First-principles data

Compound & Space group & Functional & Result \\
\hline
Cr1 Hg1 I1 O6 & #149 & r2SCAN & electrons per atom (filled shells, O 2p) 4.9; band centre from the valence band top (filled shells, O 2p) -3.77 eV \\
FeNiCuGe2 & Pmma & r2SCAN & electrons per atom (filled shells, Fe 3d) 6.9; band centre from the Fermi level (filled shells, Fe 3d) -2.62 eV; electrons per atom (filled shells, Ni 3d) 8.9; band centre from the Fermi level (filled shells, Ni 3d) -2.37 eV; electrons per atom (filled shells, Cu 3d) 9.7; band centre from the Fermi level (filled shells, Cu 3d) -3.47 eV \\